DFT results

## In3NP2 (space group No. 44)
revPBE results
calculated band gap: 0.00 eV